crystal & symmetry & method & result \\
\hline
Pt₃CuAl₂ & P3m1 & r²SCAN+D3(BJ)-ATM & unit cell volume 87.25 Å³; number of atoms in the cell 6 \\
BaNi₂As₂O₈ & R3̄ & PBE+U & unit cell volume (hexagonal axes) 524.2 Å³; number of formula units Z 3 \\
Sn₂Nb₂O₇ & C2 & r²SCAN & unit cell volume (44 atoms) 624.4 Å³ \\
Pd₆AgSb & P4/mmm & r²SCAN & unit cell volume 126.5 Å³; number of atoms in the cell 8; volume per atom 15.81 Å³ \\
SnSi₄O₉ & C2 & SCAN+rVV10 & unit cell volume 308.7 Å³; number of atoms in the cell 28; volume per atom 11.02 Å³ \\
Li₂TaNbO₆ & R3 & PET-OMAD-S (machine-learned potential) & unit cell volume (hexagonal axes) 315.0 Å³; number of atoms in the cell 30 \\
V6SnGe & Pm-3 & GGA-PBE & unit cell volume 115.3 Å³; number of formula units Z 1 \\
dipotassium tritelluride & Immm & r²SCAN+rVV10 & unit cell volume 360.3 Å³; number of formula units Z 2; volume per atom 36.03 Å³ \\
Hf6PtAl2 & P-62m & MACE-MPA-0 (machine-learned potential) & unit cell volume 180.4 Å³; number of formula units Z 1; volume per atom 20.04 Å³ \\
Mg₂ZnO₃ & P3̄m1 & r²SCAN+rVV10 & unit cell volume 56.22 Å³; number of atoms in the cell 6; volume per atom 9.370 Å³ \\
Pb₃SSe₂ & I4/mmm & GGA-PBE & unit cell volume 348.3 Å³; number of formula units Z 2; volume per atom 29.03 Å³ \\
Cu₂InAlO₄ & R3̄m & PET-OMat-S+D3(BJ) (machine-learned potential) & unit cell volume (hexagonal axes, 24 atoms) 284.7 Å³; volume per atom 11.86 Å³ \\
cubic germanium(II) telluride & - & PW91 & unit cell volume (8 atoms) 216.0 Å³ \\
AgTl₅ & I4/mcm & HSE12s & unit cell volume (24 atoms) 700.2 Å³; volume per atom 29.18 Å³ \\
Sn₂TiSiO₈ & Immm & rigid-ion Morse (force field) & unit cell volume (24 atoms) 255.4 Å³; volume per atom 10.64 Å³ \\
Co₇Pd & P6̄m2 & GGA-PBEsol & unit cell volume (Z = 1) 87.39 Å³ \\
InGaTe₂ & Cm & HSE06+D3 & unit cell volume 738.0 Å³; number of formula units Z 6; volume per atom 30.75 Å³ \\
Al₃InSb₄ & P4̄3m & GGA-PBE & unit cell volume 253.3 Å³; number of formula units Z 1 \\
PVO₄ & I4₁/amd & SevenNet-l3i5 (machine-learned potential) & unit cell volume 247.6 Å³; number of atoms in the cell 24 \\
Sm₂BiO₂ & I4/mmm & MACE-MPA-0 (machine-learned potential) & unit cell volume 220.2 Å³; number of formula units Z 2 \\
PNbS₄ & I4̄ & MACE-MPA-0 (machine-learned potential) & unit cell volume 320.0 Å³; number of atoms in the cell 12; volume per atom 26.67 Å³ \\
ZnV₂Ga₄ & I4/mmm & PET-OMAD-S (machine-learned potential) & unit cell volume (14 atoms) 211.9 Å³ \\
CrCo20Sn2B6 & Fm-3m & r²SCAN & unit cell volume 1163 Å³; number of formula units Z 4 \\
SrNbNO₂ & I4cm & optB88-vdW & unit cell volume (20 atoms) 273.5 Å³; volume per atom 13.67 Å³ \\